First-principles data

r2SCAN predicts that MgPd6Te2 [P-62m] has a bulk modulus of 120 GPa. r2SCAN+rVV10 predicts that BiScSe3 [P21/m] has a bulk modulus of 38 GPa. r2SCAN with HSE06 band edges gives the In_Sn defect in MgSn2O3 [Pnma] (4c site (0.27, 0.25, 0.5), most favorable growth conditions for this defect) (remark: further charges may be stable) a formation energy with Fermi level at valence band top (charge 0) of 0.79 eV and a formation energy with Fermi level at valence band top (charge -1) of 1.22 eV. r2SCAN predicts that Ba3Pt2Au [Cmmm] has a states at the Fermi level of 0.34 per eV per atom. r2SCAN gives Na2MgRhO4 [P2/m] a resistivity times mean free path along worst axis of 262 ×10⁻¹⁶ Ω m² and a spin polarisation of current of -100 %. r2SCAN gives TlSr2RuO6 [C2/m] a volume of 13.6 Å³/atom. r2SCAN+U predicts that MnScO3 [P21/c] has a volume of 10.5 Å³/atom. r2SCAN+rVV10 predicts that K3Ac2PuSe6 [C2/m] has a sizes of spin moments (with spin-orbit coupling, Pu) of 4.68 μB and a net spin moment (with spin-orbit coupling) of 4.86 μB per formula unit. r2SCAN+U gives Fe5O3F7 [C2] a net moment of 0.00 μB/atom. r2SCAN gives Ag2Zn(SCN)4 [C2/c] an electrons per atom (filled shells, Ag 4d) of 9.9, a band centre from the valence band top (filled shells, Ag 4d) of -2.48 eV, an electrons per atom (filled shells, Zn 3d) of 9.9, a band centre from the valence band top (filled shells, Zn 3d) of -5.47 eV, an electrons per atom (filled shells, C 2p) of 2.1 and a band centre from the valence band top (filled shells, C 2p) of -4.45 eV. r2SCAN gives Tl2CdRuO6 [R3] a net moment of 0.21 μB/atom. r2SCAN+rVV10 predicts that ikunolite (Bi4S3) has a mean on site force constant (Bi) of 89 N/m and a mean on site force constant (S) of 63 N/m. r2SCAN + SOC gives VPt3 [Pm-3m] an orbital moments (spins along a, V) of 0.017 μB and an orbital moments (spins along a, Pt) of 0.045 μB. HSE06, on the structure from r2SCAN, of the electrons alone, at long wavelengths predicts that zinc blende gallium(III) arsenide has a birefringence in HSE06 of 0.000 and a refractive index in HSE06 of 3.296. Experiment gives GaAs (F-43m) a refractive index of 3.3 (below the gap). r2SCAN+DMFT at 600 K with a fixed double counting, paramagnetic predicts that MnCo4Ga5 [P4/mmm] has a paramagnet's gap by DMFT of 0.0 eV, a largest instantaneous local moment along one axis by DMFT of 2.90 μB and a lasting local moment by DMFT of 2.41 μB. r2SCAN+rVV10 predicts that PdInSb [F-43m] has a mean surface energy of the equilibrium shape of 0.82 J/m², a share of the equilibrium shape on its main form of face of 37 %, a flatness of the equilibrium shape of 1, an elongation of the equilibrium shape of 1, a sphericity of the equilibrium shape of 0.97 and a formation energy of a 5 nm particle of -0.257 eV per atom. r2SCAN predicts that ScSbSe3 [P21/m] has a mean electron mass of 0.68 m_e. r2SCAN gives YSc2Ni4Ge4 [Immm] a colour CIELAB (L*) of 75, a colour CIELAB (a*) of 1, a colour CIELAB (b*) of -1 and a colour CIELAB (C*) of 1. PBEsol predicts that RhPtAg2Al4 [P4mm] (remark: without LO-TO splitting) has a top optical phonon of 353 cm-1. r2SCAN+rVV10 gives the MgMo3Co4Ge4 (001) surface [I-42m] (spin-paired calculation) a surface energy of 2.81 J/m2. r2SCAN gives PdCu3 [Pmm2] a calculated band gap of 0.00 eV. In the lab, PdCu3 (Fm-3m) shows a band gap of 0 eV (a metal, no gap). r2SCAN predicts that MgP2 [Cmce] (600 K) has a frequency below which heat is carried (50%) of 68 cm-1 and a frequency below which heat is carried (90%) of 180 cm-1. r2SCAN+rVV10 shifted to the HSE06 gap predicts that NaLiPr2Te4 [P2/m] has a refractive index at long wavelengths of 2.73, an electronic permittivity of 7.46, a refractive index at 589 nm of 3.21, a birefringence at long wavelengths of 0.146, a birefringence at 589 nm of 0.279 and an onset of direct absorption at 1 per μm of 2.51 eV. r2SCAN+rVV10 gives amorphous Sb0.4Te0.26Se0.34 (remark: a learned potential made the glass) a mean Born charge (Sb) of 3.42 e, a mean Born charge (Se) of -2.56 e and a mean Born charge (Te) of -2.08 e. r2SCAN gives hexacelsian (barium aluminosilicate) [P-3] an energy of formation of -3.27 eV/atom. In experiments on BaAl2Si2O8 (phase not stated), the formation enthalpy is -4222.1 kJ/mol (298 K). r2SCAN+rVV10 gives wurtzite aluminum antimonide (temperature: 300) a lattice thermal conductivity along c at 300 K by the Boltzmann equation in r2SCAN of 43.93 W/(m K). Experimentally, AlSb (F-43m) has a thermal conductivity of 0.57 W/(cm K) (300 K, lattice part). r2SCAN gives Li4BaN2 [I41/amd] a quadrupole coupling size (N) of 0.535 MHz and a highest NQR line (N) of 0.532 MHz. r2SCAN gives CaAg(CO3)2 [C2/c] a Curie Weiss temperature of -161 K. r2SCAN+rVV10 predicts that Ca2SnAs2 [P4/mbm] has a unscreened plasma energy of free electrons of 3.14 eV, a least unscreened plasma energy over polarisations of 2.89 eV, a lowest plasmon of 14.35 eV, a sunlight absorbed by an opaque piece of 48 % and a width of hyperbolic range of 0.00 eV. r2SCAN with HSE06 band edges predicts that Co on Ta's site in TaVO5 [P21/c] (site 4e at 0.06 0.25 0.36) has a transition level above valence band (+3/-1) of 1.19 eV, a transition level below conduction band (+3/-1) of 2.41 eV, a transition level above valence band (-1/-2) of 1.43 eV, a transition level below conduction band (-1/-2) of 2.18 eV, a transition level above valence band (-2/-3) of 2.87 eV and a transition level below conduction band (-2/-3) of 0.73 eV. r2SCAN predicts that Ba3BN3 [P4/mmm] has an energy of formation of -1.00 eV/atom. r2SCAN+U gives CsCrF6 [R-3m] an electrons per atom (filled shells, Cs 5p) of 6.0, a band centre from the valence band top (filled shells, Cs 5p) of -4.55 eV, an electrons per atom (filled shells, Cr 3d) of 3.6, a band centre from the valence band top (filled shells, Cr 3d) of -4.44 eV, an electrons per atom (filled shells, F 2p) of 5.5 and a band centre from the valence band top (filled shells, F 2p) of -2.82 eV.